r²SCAN+rVV10 gives tetragonal ZnLa$_{2}$RaS$_{5}$ in I4/mcm a field gradient Vzz (Zn) of -2.90 ×10²¹ V/m², a field gradient's asymmetry (Zn) of 0.00, a quadrupole coupling size (Zn) of 8.56 MHz and a highest NQR line (Zn) of 2.57 MHz.
HSE06 gives CaFe2As2 in P-3m1 (remark: not the ground state; doubtful; without LO-TO splitting) a highest zone-center phonon of 244 cm-1.
r2SCAN gives orthorhombic Sc$_{3}$CsF$_{10}$ in Pmma an energy above hull of 0.0 meV/atom, a cohesive energy of 5.66 eV/atom and a density of 3.66 g/cm³.
r²SCAN+rVV10 gives monoclinic RuCr$_{2}$S$_{5}$ in P2$_{1}$/c a magnetic moment of 0.00 μB/atom.